Calculations on ordered Al₀.₅In₀.₅As₀.₅Sb₀.₅ (space group R3m) with DFT (PBEsol) yield a unit-cell volume (hexagonal axes) of 344.1 Å³ and a number of atoms in the cell of 12.
Calculations on Na₂TlMnF₈ (space group C2/m) with r2SCAN+U yield a unit-cell volume (Z = 2) of 333.4 Å³ and a volume per atom of 13.89 Å³.
With HSE06 hybrid DFT, we obtain for Hf₂Zr₆ON (space group Fm3̄m) a unit-cell volume (40 atoms) of 744.8 Å³.
Calculations on TiNb (space group Cmmm) with DFT (PBEsol) yield a unit-cell volume (Z = 2) of 67.04 Å³.
Calculations on NiB₂ (space group P6₃/mmc) with HSEsol yield a unit-cell volume of 46.47 Å³ and a number of formula units Z of 2.
Calculations on lutetium borate (LuBO₃) (space group P2₁/m) with r2SCANh yield a unit-cell volume (Z = 2) of 107.3 Å³.
With HSE06 hybrid DFT, we obtain for Ag₂ScGaS₄ (space group I4̄2m) a unit-cell volume (Z = 2) of 368.6 Å³.
Calculations on SrMg2N2 (space group P63/mmc) with HSE06 hybrid DFT yield a unit-cell volume (Z = 2) of 142.0 Å³.
Calculations on Cs₄AgAuPAs (space group Cm) with optB88-vdW yield a unit-cell volume (Z = 2) of 566.4 Å³.
Calculations on cotunnite-type lead bromide (space group Pnma) with r2SCAN+rVV10 yield a unit-cell volume of 368.0 Å³, a number of atoms in the cell of 12 and a volume per atom of 30.67 Å³.
With r2SCAN meta-GGA, we obtain for UZr₃N₄ (space group P2/c) a unit-cell volume (Z = 2) of 202.7 Å³.
With r2SCAN+rVV10, we obtain for Hf₄Bi₃Te (space group P4mm) a unit-cell volume of 207.1 Å³, a number of atoms in the cell of 8 and a volume per atom of 25.89 Å³.
Calculations on ScGe₂SbSe₅ (space group P3m1) with DFT-LDA yield a unit-cell volume (Z = 1) of 209.2 Å³.
With r2SCAN meta-GGA, we obtain for CaRh₃Ge₆ (space group Cmcm) a unit-cell volume of 726.8 Å³, a number of formula units Z of 4 and a volume per atom of 18.17 Å³.
Calculations on pseudowollastonite-type SrGeO3 (space group C2/c) with HSE06 hybrid DFT yield a unit-cell volume of 964.8 Å³, a number of formula units Z of 12 and a volume per atom of 16.08 Å³.
Calculations on ThRh₃C (space group Pm3̄m) with r2SCAN meta-GGA yield a unit-cell volume of 76.40 Å³ and a number of formula units Z of 1.
Calculations on zirconium disulfide (ZrS₂) (space group Fd3̄m) with GFN1-xTB (tight binding) yield a unit-cell volume of 1183 Å³ and a number of atoms in the cell of 48.
Calculations on MgCdZnMnTi₄O₁₂ (space group P1) with r2SCAN+U yield a unit-cell volume (Z = 1) of 216.4 Å³ and a volume per atom of 10.82 Å³.
Calculations on Ca₂NiMoO₆ (space group Cmc2₁) with r2SCAN+U yield a unit-cell volume (40 atoms) of 620.4 Å³.
With RPBE+SOC, we obtain for delta-tungsten mononitride a unit-cell volume (Z = 1) of 21.08 Å³ and a volume per atom of 10.54 Å³.
With GAM, we obtain for Zr₂Ti₃VC₆ (space group P4/mmm) a unit-cell volume (12 atoms) of 130.8 Å³.
Calculations on B31 nickel monosilicide with MACE-MPA-0 (machine-learned potential) yield a unit-cell volume (8 atoms) of 96.61 Å³.
With PBE+D3(BJ), we obtain for In₆Ga₆S₆Te₅Se (space group P31m) a unit-cell volume (Z = 1) of 661.5 Å³ and a volume per atom of 27.56 Å³.
Calculations on In2NSb (space group R3m) with r2SCAN meta-GGA yield a unit-cell volume (hexagonal axes, 12 atoms) of 289.8 Å³ and a volume per atom of 24.15 Å³.